tetragonal BaIr₂P₂ in I4/mmm was studied in DFT-r2SCAN, where its D(E) averaged from about 0.4 eV below to about 0.4 eV above EF equals 0.438 states/eV per atom.
Within SCAN, Sr2TiTaO6 in P4/mmm is found to have a D(E) averaged from about 0.4 eV below to about 0.4 eV above EF of 0.208 states/eV per atom.